Calculations on GaInPtCa2As3 (space group P3m1) with DFT-PBEsol yield a square-wire resistivity ρ (w = 8 nm, T = 300 K) of 151.5 μΩ-cm.